In experiments on BaH2 (Pnma), the density is 4.2 g/cm³ (273 K). When BaH2 (No. 225) is calculated with r²SCAN, the volumetric mass density is 3.64 g/cm3, the decomposition energy ΔE_d (compound minus competing phases) is 41 meV atom⁻¹ and the cohesive energy E_c is 2.83 eV/atom.

We ran r²SCAN on LiCu(BF4)F2 (No. 40) and found that its volumetric mass density is 2.40 g/cm3, its decomposition energy ΔE_d (compound minus competing phases) is 61 meV atom⁻¹ and its cohesive energy E_c is 4.55 eV/atom.

When LuCo2Al2 (P-3m1) is calculated with r²SCAN, the volumetric mass density is 7.07 g/cm3, the decomposition energy ΔE_d (compound minus competing phases) is 271 meV atom⁻¹, the cohesive energy E_c is 4.38 eV/atom and the electronic density of states at the Fermi level N(E_F) is 0.48 per eV per atom.

Experimentally, unstrained Ge (diamond cubic, Fd-3m) has a density of 5.323 g/cm³ (293 K). When diamond-cubic Ge (No. 227) (+1.5% (001) biaxial strain) is calculated with GGA-PBEsol, the volumetric mass density is 5.194 g/cm3, the average distance from each atom to its closest neighbor is 2.471 Å, the shortest Ge–neighbor distance in the first coordination shell is 2.471 Å, the maximum distance from Ge to its first-shell neighbors is 2.471 Å and the ε_zz (z normal to the (001) plane) is -1.157 %.

We ran r2SCAN+U on Rb2MnF5 (No. 123) and found that its volumetric mass density is 3.52 g/cm3 and its decomposition energy ΔE_d (compound minus competing phases) is -21 meV atom⁻¹.

Experimentally, Tl2SnS3 (monoclinic, C2/m) has a density of 6.27 g/cm³. When Tl2SnS3 (Pnma) is calculated with r²SCAN, the volumetric mass density is 6.01 g/cm3, the decomposition energy ΔE_d (compound minus competing phases) is 31 meV atom⁻¹ and the cohesive energy E_c is 3.20 eV/atom.

We ran r²SCAN on UTi4N5 (No. 166) and found that its volumetric mass density is 8.05 g/cm3, its decomposition energy ΔE_d (compound minus competing phases) is 22 meV atom⁻¹, its cohesive energy E_c is 6.65 eV/atom and its electronic density of states at the Fermi level N(E_F) is 0.50 per eV per atom.

When In2GaAlP4 (No. 7) is calculated with r²SCAN, the volumetric mass density is 4.08 g/cm3, the decomposition energy ΔE_d (compound minus competing phases) is 11 meV atom⁻¹ and the cohesive energy E_c is 3.59 eV/atom.

We ran r²SCAN on Ca3Pr3Mg4Pd12 (No. 160) and found that its volumetric mass density is 6.98 g/cm3, its decomposition energy ΔE_d (compound minus competing phases) is 24 meV atom⁻¹ and its electronic density of states at the Fermi level N(E_F) is 0.30 per eV per atom.

When Hf2Rh2SiTe (No. 115) is calculated with r²SCAN, the volumetric mass density is 10.31 g/cm3 and the cohesive energy E_c is 6.02 eV/atom.

We ran r2SCAN+rVV10 on CsBr2F (No. 129) and found that its volumetric mass density is 4.02 g/cm3, its decomposition energy ΔE_d (compound minus competing phases) is -6 meV atom⁻¹ and its cohesive energy E_c is 2.67 eV/atom.

We ran r²SCAN on Li2SmCuAs2 (No. 186) and found that its volumetric mass density is 5.52 g/cm3 and its decomposition energy ΔE_d (compound minus competing phases) is 19 meV atom⁻¹.

We ran r2SCAN+U on HoCrO4 (I41/amd) and found that its volumetric mass density is 6.01 g/cm3 and its decomposition energy ΔE_d (compound minus competing phases) is -14 meV atom⁻¹.

When BaClF (P4/nmm) is measured, the density is 4.51 g/cm³ (tetragonal, 291 K). When matlockite-type BaClF (No. 129) is calculated with GGA-PBE, the volumetric mass density is 4.43 g/cm3, the decomposition energy ΔE_d (compound minus competing phases) is -36 meV atom⁻¹ and the cohesive energy E_c is 4.79 eV/atom.

When BaSc2Sb (Cmcm) is calculated with r2SCAN+rVV10, the volumetric mass density is 4.67 g/cm3, the cohesive energy E_c is 4.09 eV/atom and the electronic density of states at the Fermi level N(E_F) is 0.486 per eV per atom.

We ran r2SCAN+rVV10 on CaPtSi (Pnma) and found that its volumetric mass density is 7.90 g/cm3, its decomposition energy ΔE_d (compound minus competing phases) is 40 meV atom⁻¹, its cohesive energy E_c is 5.39 eV/atom and its electronic density of states at the Fermi level N(E_F) is 0.44 per eV per atom.

We ran GGA-PBE on ZrCl2 (P63/mmc) and found that its volumetric mass density is 3.53 g/cm3, its decomposition energy ΔE_d (compound minus competing phases) is -62 meV atom⁻¹ and its cohesive energy E_c is 4.73 eV/atom.

We ran r2SCAN+rVV10 on MgCdSi2As4 (No. 7) and found that its volumetric mass density is 4.35 g/cm3, its decomposition energy ΔE_d (compound minus competing phases) is 3 meV atom⁻¹ and its cohesive energy E_c is 3.42 eV/atom.

When BaAgH3 (Pm-3m) is calculated with r²SCAN, the volumetric mass density is 5.95 g/cm3, the cohesive energy E_c is 2.73 eV/atom and the electronic density of states at the Fermi level N(E_F) is 0.037 per eV per atom.

When Ba2Bi (No. 166) is calculated with r²SCAN, the volumetric mass density is 4.47 g/cm3, the decomposition energy ΔE_d (compound minus competing phases) is 139 meV atom⁻¹, the cohesive energy E_c is 3.00 eV/atom and the electronic density of states at the Fermi level N(E_F) is 0.25 per eV per atom.

When Ru2Os8B13H (R3m) is calculated with r²SCAN, the volumetric mass density is 13.62 g/cm3, the cohesive energy E_c is 6.92 eV/atom and the electronic density of states at the Fermi level N(E_F) is 0.21 per eV per atom.

When SrTa2Cl12 (No. 81) is calculated with r2SCAN+rVV10, the volumetric mass density is 3.47 g/cm3, the decomposition energy ΔE_d (compound minus competing phases) is 7 meV atom⁻¹ and the cohesive energy E_c is 4.19 eV/atom.

Experimentally, MgIn2S4 (Fd-3m) has a density of 4.132 g/cm³ (spinel, X-ray density). We ran r²SCAN on normal spinel MgIn2S4 and found that its volumetric mass density is 4.03 g/cm3 and its cohesive energy E_c is 3.66 eV/atom.

We ran r2SCAN+rVV10 on KCr3As3 (No. 11) and found that its volumetric mass density is 4.58 g/cm3, its decomposition energy ΔE_d (compound minus competing phases) is 122 meV atom⁻¹, its cohesive energy E_c is 3.34 eV/atom and its electronic density of states at the Fermi level N(E_F) is 0.31 per eV per atom.

When CsRb2K2F5 (No. 71) is calculated with r2SCAN+rVV10, the volumetric mass density is 3.70 g/cm3, the decomposition energy ΔE_d (compound minus competing phases) is 23 meV atom⁻¹ and the cohesive energy E_c is 3.79 eV/atom.

When Ca10O(PO4)6 (P-6) is calculated with r²SCAN, the volumetric mass density is 3.09 g/cm3, the decomposition energy ΔE_d (compound minus competing phases) is 3 meV atom⁻¹ and the cohesive energy E_c is 5.88 eV/atom.

When Ca2PdSb (No. 225) is calculated with r2SCAN+rVV10, the volumetric mass density is 5.28 g/cm3, the decomposition energy ΔE_d (compound minus competing phases) is 163 meV atom⁻¹, the cohesive energy E_c is 3.78 eV/atom and the electronic density of states at the Fermi level N(E_F) is 0.32 per eV per atom.

When RbLi3GeO4 (P-1) is calculated with r²SCAN, the volumetric mass density is 3.83 g/cm3, the decomposition energy ΔE_d (compound minus competing phases) is 50 meV atom⁻¹ and the cohesive energy E_c is 4.32 eV/atom.

We ran r²SCAN on GdCoC (No. 131) and found that its volumetric mass density is 8.06 g/cm3, its decomposition energy ΔE_d (compound minus competing phases) is -11 meV atom⁻¹, its cohesive energy E_c is 5.74 eV/atom and its electronic density of states at the Fermi level N(E_F) is 0.49 per eV per atom.

We ran r2SCAN+U on NaBaCo2O4 (No. 82) and found that its volumetric mass density is 5.02 g/cm3 and its decomposition energy ΔE_d (compound minus competing phases) is 54 meV atom⁻¹.

In experiments on LuSi (Cmcm), the density is 8.461 g/cm³ (X-ray). When LuSi (No. 63) is calculated with GGA-PBE, the volumetric mass density is 8.42 g/cm3, the decomposition energy ΔE_d (compound minus competing phases) is -74 meV atom⁻¹, the cohesive energy E_c is 5.15 eV/atom and the electronic density of states at the Fermi level N(E_F) is 0.46 per eV per atom.

When CsCrCl2F (No. 140) is calculated with r2SCAN+rVV10, the volumetric mass density is 3.86 g/cm3 and the cohesive energy E_c is 3.82 eV/atom.